DFT results

formula  space group  functional  result
U2O5  C2/c  r2SCAN+U  hole mass parallel to the c-axis 21 m₀
US2O9  P-1  DFT (r2SCAN)  mh* (44° from a) 4.5 m₀; effective hole mass along a direction 12 degrees from the crystallographic b axis 12 m₀; effective hole mass along a direction tilted 36° from the normal to the a–b plane 24 m₀
Ba6BiSb2P  P2_1/c  r2SCAN+rVV10  b-axis hole effective mass 2.6 m₀; mh* (5° from a) 3.0 m₀; effective hole mass along a direction tilted 5° from the normal to the a–b plane 4.3 m₀
Na3PdIn3O8  R-3m  DFT (r2SCAN)  m* of holes parallel to the (001) plane 1.5 m₀